[PBEsol+D3(BJ)] GaAlP2 in P3m1, at 2 GPa: mean high-frequency relative permittivity = 9.391
[PET-OMat-S (machine-learned potential)] B2AlPSb2 in I-4m2, #119: volume per atom = 19.1 Å^3/atom
[r2SCAN+U] KPbFe2O3F3 in Pc, #7: ρ = 5.93 g cm⁻³
[PBE] B1 RbF: isotropic shear modulus μ (Hill approximation) = 13.14 GPa, modulus of elasticity (Hill average) = 33.46 GPa, stiffness matrix element C11 = 48.63 GPa, stiffness matrix element C12 = 12.59 GPa, stiffness matrix element C44 = 10.61 GPa [measured: shear modulus = 13 GPa (rocksalt), Young's modulus = 33.35 GPa (NaCl structure, polycrystal, 298 K, Voigt-Reuss-Hill average of single-crystal constants, from single-crystal elastic constants), C11 = 57 GPa (rock salt, single crystal), C12 = 13.95 GPa (300 K), C44 = 9.1 GPa (rock salt, single crystal)]